First-principles data

At the r2SCAN level, AuHf4N2P in P-6m2 shows a DOS(EF) of 0.27 per eV per atom.

According to r2SCAN, Au7Sr2Zn in P-4m2 has a DOS(EF) of 0.48 per eV per atom.

According to r2SCAN, FeRh2Sb2Sc in Pmn2_1 has a DOS(EF) of 0.32 per eV per atom.

At the r2SCAN level, Cl12Cu3KNa4 in Im-3 shows a DOS(EF) of 0.73 per eV per atom.

According to r2SCAN, B2IrRhY in I-4m2 has a DOS(EF) of 0.25 per eV per atom.

At the r2SCAN level, AgCl3H4N in P-4m2 shows a DOS(EF) of 0.13 per eV per atom.

At the r2SCAN level, Rh5RuY6 in Cmmm shows a DOS(EF) of 0.39 per eV per atom.

At the r2SCAN level, ordered CaGa2.5Al1.5 in P-4m2 shows a DOS(EF) of 0.18 per eV per atom.

According to r2SCAN, Au6Ti2Zr in C2/m has a DOS(EF) of 0.62 per eV per atom.

According to r2SCAN, Au3La3Si2 in Cmcm has a DOS(EF) of 0.49 per eV per atom.

According to r2SCAN, Ca3AgIn in Cmcm has a DOS(EF) of 0.66 per eV per atom.

According to r2SCAN, Cr6P4Y in P-6m2 has a DOS(EF) of 0.32 per eV per atom.

According to r2SCAN, Ir3Se2Te4 in C2/m has a DOS(EF) of 0.20 per eV per atom.

At the r2SCAN level, FeIrRh6 in Fm-3m shows a DOS(EF) of 0.86 per eV per atom.

At the r2SCAN level, AgInSr4 in P2_1/m shows a DOS(EF) of 0.76 per eV per atom.

At the r2SCAN+rVV10 level, InSb3 in Cmcm shows a DOS(EF) of 0.39 per eV per atom.

At the r2SCAN level, Al2PdTi in P4/mmm shows a DOS(EF) of 0.34 per eV per atom.

At the r2SCAN level, Ag2BaMg9 in I4_1/amd shows a DOS(EF) of 0.48 per eV per atom.

At the r2SCAN+rVV10 level, BiIn2Mg in P4/mmm shows a DOS(EF) of 0.36 per eV per atom.

According to r2SCAN, Ba2Pd3Ga5 in Ibam has a DOS(EF) of 0.42 per eV per atom.

According to r2SCAN, Al4HfLaNi2 in Amm2 has a DOS(EF) of 0.40 per eV per atom.

At the r2SCAN level, Zr20Sn13 in P2/m shows a DOS(EF) of 0.53 per eV per atom.

At the r2SCAN level, FeNi2 in Cm shows a DOS(EF) of 0.79 per eV per atom.

According to r2SCAN, Zr13Fe2 in P-1 has a DOS(EF) of 1.07 per eV per atom.